Simulation summary

Q: What does r²SCAN+rVV10 give for the (0001) hexagonal Na3Bi surface (#194) (Na termination above NaBi)?
A: The Δz of surface Na (positive away from the slab center) is -0.12 angstrom.

Task: estimate the r²SCAN result for the (010) surface of Ba2BiZrO6 (P-1) (ending in half a plane of Bi over O).
Answer: Δz of surface Bi (positive away from the slab center) -0.23 angstrom

Task: estimate the r²SCAN result for the (001) facet of telluropalladinite (Pd9Te4) (Te termination above Pd4Te).
Answer: Δz of surface Te (positive away from the slab center) -0.07 angstrom

Q: What does r²SCAN give for the (010) orthorhombic Y3GaO6 surface (#36) (2 O termination above O and 3 Y)?
A: The Δz of surface O (positive away from the slab center) is -0.13 angstrom.

Task: estimate the r²SCAN result for the (001) tetragonal Ca5Mg4Rh4 surface (#87) (Ca5Mg4Rh4 termination above Ca5Mg4Rh4).
Answer: Δz of surface Mg (positive away from the slab center) 0.06 angstrom and Δz of surface Rh (positive away from the slab center) -0.37 angstrom

Task: estimate the r²SCAN result for the (10-10) hexagonal NdAuSn surface (#186) (AuSn termination above 2 Nd).
Answer: Δz of surface Au (positive away from the slab center) -0.21 angstrom and Δz of surface Sn (positive away from the slab center) 0.08 angstrom

Task: estimate the r²SCAN result for the (10-10) hexagonal Sm2Zn6Ge3 surface (#189) (half a plane of Zn2Ge termination above Zn).
Answer: Δz of surface Ge (positive away from the slab center) 0.32 angstrom

Q: What does r²SCAN give for the (121) surface of ThCr2B6 (Immm) (ending in 2 B over CrB)?
A: The Δz of surface B (positive away from the slab center) is -0.12 angstrom.

Q: What does r²SCAN give for the (11-1) monoclinic Mg2PdF8 surface (#12) (F termination above F)?
A: The Δz of surface F (positive away from the slab center) is 0.19 angstrom.

Q: What does r²SCAN give for the (10-10) hexagonal Zr6CoAs2 surface (#189) (Zr termination above As)?
A: The Δz of surface Zr (positive away from the slab center) is -0.28 angstrom.

Task: estimate the r²SCAN result for the (101) ThCr2Si2-type SrCo2P2 surface (P termination above Co).
Answer: Δz of surface P (positive away from the slab center) 0.00 angstrom

Task: estimate the r²SCAN result for the (001) surface of BaPt4As6 (C2/c) (ending in half a plane of BaPt2 over As).
Answer: Δz of surface Ba (positive away from the slab center) -0.30 angstrom

Task: estimate the r²SCAN+rVV10 result for the (102) tetragonal SrSnF4 surface (#129) (F termination above F and F).
Answer: Δz of surface F (positive away from the slab center) -0.24 angstrom

Q: What does r²SCAN+rVV10 give for the (110) orthorhombic C2H7N4NaO2 surface (#62) (H (out of H4N4) termination above H (out of NaCHO2), C (out of CHN2), half a plane of H, HN2 (out of CHN2), NaCO2 (out of NaCHO2), H, H3N4 (out of H4N4) and H)?
A: The Δz of surface H (positive away from the slab center) is -0.64 angstrom.